Calculated properties

ScAg3 [I4/mmm]
functional: r²SCAN
unit cell volume: 144.6 Å³
number of formula units Z: 2

α-titanium
functional: revPBE+D3
volume of the unit cell: 32.14 Å³
number of atoms in the cell: 2

Au7Cu [I4/mmm]
functional: SevenNet-l3i5 (machine-learned potential)
unit cell volume (Z = 2): 278.7 Å³
volume per atom: 17.42 Å³

C15 CaIr2
functional: MACE-MPA-0 (machine-learned potential)
unit cell volume (Z = 8): 436.1 Å³